Simulation summary

formula; symmetry; functional; remark; result
rock-salt ZnO; Fm-3m; WC; -; "cell volume 77.43 Å³; number of formula units Z 4"
Ti2NiSi2; P4/mbm; r2SCAN; -; cell volume (Z = 2) 137.3 Å³
antifluorite Rb2O; Fm-3m; PBEsol; -; "cell volume (Z = 4) 299.0 Å³; volume per atom 24.92 Å³"
B33 TiNi; Cmcm; r2SCAN; -; cell volume (8 atoms) 108.2 Å³
AlGaPBi; Cc; HSE06; -; "cell volume 407.0 Å³; number of atoms in the cell 16"
Mg5STe4; I-4m2; PBEsol+D3(BJ); -; "cell volume 605.1 Å³; number of atoms in the cell 20"
Ga2TeSe; R3m; r2SCAN+rVV10; -; "cell volume (hexagonal axes) 329.5 Å³; number of formula units Z 3"
SrFe2O6; P-31m; HSE06; not the ground state; "cell volume 111.6 Å³; number of atoms in the cell 9"